Computed values

Task: estimate the r²SCAN result for CuCoGeS4 (Imma).
Answer: b-axis hole mass mh,b 1.1 m_0, c-axis hole effective mass 1.2 m_0 and hole effective mass along [100] 1.2 m_0

Task: estimate the r²SCAN result for TlH2F3 (C2/c).
Answer: mh at 7° to [100] 0.88 m_0, b-axis hole mass mh,b 1.8 m_0 and effective hole mass along a direction tilted 7° from the normal to the a–b plane 26 m_0

Q: What does r2SCAN+U give for Ca₂TaMoO₆ (P2₁/m, no. 11)?
A: The b-axis hole mass mh,b is 1.5 m_0, the mh at 9° to [100] is 10 m_0 and the effective hole mass along a direction tilted 9° from the normal to the a–b plane is 25 m_0.

Q: What does r2SCAN+U give for AgFeP2O7 (P21/c)?
A: The mh at 12° to [100] is 15 m_0, the b-axis hole mass mh,b is 17 m_0 and the effective hole mass along a direction tilted 12° from the normal to the a–b plane is 36 m_0.